Computed values

crystal & space group & theory & Tc with μ* = 0.10 [K] & Tc with μ* = 0.16 [K] \\
\hline
CaZrNi2As2 & P63/mmc & r2SCAN & 0.51 & 0.00 \\
LuNiSi₂ & No. 63 & r2SCAN & 0.65 & 0.00 \\
Ca₂MgPt₂ & No. 71 & r2SCAN & 0.00 & 0.00 \\
B20 PtAl & No. 198 & PBEsol + SOC & 0.00 & 0.00 \\
MgIr2 & P63/mmc & r2SCAN & 3.6 & 1.7 \\
Mo₂Zn₉Ga₃ & No. 164 & r2SCAN & 0.41 & 0.00 \\
Zr₃O & No. 155 & r2SCAN & 0.00 & 0.00 \\
YMgAl & No. 189 & r2SCAN & 0.00 & 0.00 \\